Computed values

formula, space group, method, formation energy relative to the convex hull [meV per atom], cohesive energy (E_coh) [eV per atom], density of states at the Fermi level [per eV per atom], γ_bare [mJ/(mol K²)], theoretical density [g cm⁻³], ΔHf (incl. SOC) [eV per atom]
Hf4PdC2, Cmcm, r²SCAN, 38, 7.22, 0.42, 6.93, 12.71, -0.829